barium zinc niobate in P-3m1, No. 164 by r2SCAN → volume of the unit cell (Z = 1) 206.4 Å³